Simulation summary

La2Rh5P2 (P4/mmm); r²SCAN; energy above hull: 46 meV/atom; cohesive energy: 5.66 eV/atom; states at Fermi level: 0.26 per eV per atom; unenhanced Sommerfeld coefficient: 5.40 mJ/(mol K²); density: 8.98 g/cm³
BaSc2Sb2O (P4/mmm); r2SCAN+rVV10; energy above hull: 20 meV/atom; cohesive energy: 5.12 eV/atom; states at Fermi level: 0.15 per eV per atom; unenhanced Sommerfeld coefficient: 2.10 mJ/(mol K²); density: 5.44 g/cm³; formation energy with spin-orbit coupling: -1.938 eV/atom
YSc2Cu2Ga2 (R-3m, no. 166); r²SCAN; energy above hull: 71 meV/atom; cohesive energy: 4.14 eV/atom; states at Fermi level: 0.30 per eV per atom; unenhanced Sommerfeld coefficient: 4.90 mJ/(mol K²); density: 5.53 g/cm³
MnGaSn2S5 (Cmc21); r2SCAN+rVV10; energy above hull: 59 meV/atom; cohesive energy: 3.88 eV/atom; states at Fermi level: 0.06 per eV per atom; unenhanced Sommerfeld coefficient: 1.26 mJ/(mol K²); density: 4.43 g/cm³; formation energy with spin-orbit coupling: -0.676 eV/atom
CaAgAl4 (Cmcm, no. 63); r²SCAN; energy above hull: 68 meV/atom; cohesive energy: 3.41 eV/atom; states at Fermi level: 0.22 per eV per atom; unenhanced Sommerfeld coefficient: 3.12 mJ/(mol K²); density: 3.66 g/cm³
PaUSbN2 (I4mm, no. 107); r²SCAN; energy above hull: 0.0 meV/atom; cohesive energy: 6.41 eV/atom; states at Fermi level: 0.12 per eV per atom; unenhanced Sommerfeld coefficient: 1.45 mJ/(mol K²); density: 10.67 g/cm³; formation energy with spin-orbit coupling: -1.646 eV/atom
ZnCr2Te4 (Fd-3m, no. 227); r2SCAN+rVV10; energy above hull: 0.0 meV/atom; cohesive energy: 3.22 eV/atom; states at Fermi level: 0.02 per eV per atom; unenhanced Sommerfeld coefficient: 0.42 mJ/(mol K²); density: 6.19 g/cm³; formation energy with spin-orbit coupling: -0.472 eV/atom
La6Sb2Se3S (C2/m); r2SCAN+rVV10; energy above hull: 26 meV/atom; cohesive energy: 5.55 eV/atom; states at Fermi level: 0.42 per eV per atom; unenhanced Sommerfeld coefficient: 12.0 mJ/(mol K²); density: 6.24 g/cm³; formation energy with spin-orbit coupling: -2.035 eV/atom
Ba2Ir3As4 (Fmmm); r²SCAN; energy above hull: 80 meV/atom; cohesive energy: 4.84 eV/atom; states at Fermi level: 0.72 per eV per atom; unenhanced Sommerfeld coefficient: 15.21 mJ/(mol K²); density: 8.97 g/cm³; formation energy with spin-orbit coupling: -0.722 eV/atom
Pd4Ag3Ga (I4/mmm, no. 139); r²SCAN; energy above hull: 31 meV/atom; cohesive energy: 3.74 eV/atom; states at Fermi level: 0.22 per eV per atom; unenhanced Sommerfeld coefficient: 4.24 mJ/(mol K²); density: 10.89 g/cm³
Sc2Ti4Ga3C3 (C2/c, no. 15); r²SCAN; energy above hull: 18 meV/atom; cohesive energy: 5.68 eV/atom; states at Fermi level: 0.33 per eV per atom; unenhanced Sommerfeld coefficient: 9.5 mJ/(mol K²); density: 5.07 g/cm³
Rb3Tl3As2 (Cmcm); r2SCAN+rVV10; energy above hull: 0.0 meV/atom; cohesive energy: 2.32 eV/atom; states at Fermi level: 0.25 per eV per atom; unenhanced Sommerfeld coefficient: 4.72 mJ/(mol K²); density: 6.21 g/cm³; formation energy with spin-orbit coupling: -0.359 eV/atom